Computed values

[r2SCAN meta-GGA] Ag1 As1 Cu2 Te4 (I-42m, no. 121): free path beyond which half of the heat is carried at 300 K by the Boltzmann equation in r2SCAN = 46.6 nm, share of the heat-carrying phonons' scattering that is by four-phonon collisions at 300 K by the Boltzmann equation in r2SCAN = 20.0 %